Computed values

Task: estimate the GGA-PBEsol result for Au3InSb2 (#139).
Answer: cell volume V (12 atoms) 270.2 Å³ and volume per atom 22.52 Å³

Q: What does r²SCAN give for NaAgO2 (#67)?
A: The volume of the conventional unit cell is 214.9 Å³, the number of atoms in the cell is 16 and the volume per atom is 13.43 Å³.

Task: estimate the MACE-MPA-0 (machine-learned potential) result for PdNi8CuSn2 (#156).
Answer: volume of the unit cell (12 atoms) 154.0 Å³

Task: estimate the GGA-PBEsol result for ordered Sc0.5Al0.5N (#123).
Answer: unit cell volume (4 atoms) 39.79 Å³

Q: What does r²SCAN give for Nb4W2Mo3 (#164)?
A: The unit cell volume is 149.9 Å³, the number of formula units Z is 1 and the volume per atom is 16.66 Å³.

Task: estimate the PBE+D3 result for 4H-ZnS (P63mc).
Answer: unit cell volume (8 atoms) 156.8 Å³

Task: estimate the revPBE result for Mn4FeNiB4 (#12) (remark: doubtful).
Answer: unit cell volume 183.7 Å³, number of atoms in the cell 20 and volume per atom 9.183 Å³

Q: What does r²SCAN give for ScTi2ZnC (#123)?
A: The volume of the conventional unit cell (5 atoms) is 77.15 Å³.